Calculated properties

| Crystal | Symmetry | System | Functional | Density of states within about 0.4 eV of the Fermi level [states/eV per atom] |
|---|---|---|---|---|
| NbW8 | I4/mmm | - | vdW-DF-cx | 0.428 |
| ordered Hf$_{0.25}$Zr$_{0.25}$Ti$_{0.5}$NiSi | Cm | - | DFT (PBEsol) | 0.699 |
| zirconium vanadium carbide Zr$_{3}$V$_{2}$C$_{5}$ | R$\bar{3}$m | neutral C-site vacancy (v$_{\mathrm{C}}$) (next to 6 V), calculated in a cell of 40 atoms | r2SCAN meta-GGA | 0.310 |
| PdNi5PtGe4 | P3m1 | neutral Pt-on-Ge antisite (7-fold site), 33-atom cell | DFT (PBEsol) | 0.606 |
| ordered W$_{0.5}$Mo$_{0.5}$STe | P2$_{1}$/m | - | vdW-DF3-opt2 | 0.327 |
| CaZnSn | Cmcm | - | r2SCAN meta-GGA | 0.211 |
| ordered PbS$_{1.5}$Se$_{0.25}$Te$_{0.25}$ | R3m | lattice fixed to that of Sn$_{4}$S$_{6}$SeTe | DFT (PBEsol) | 0.386 |
| A15 IrMo$_{3}$ | - | - | r²SCAN+rVV10 | 1.039 |